PBE run on La₂Au₄AgPb (R-3m, no. 166) finished: conventional cell volume (hexagonal axes) = 575.7 Å³, number of atoms in the cell = 24, volume per atom = 23.99 Å³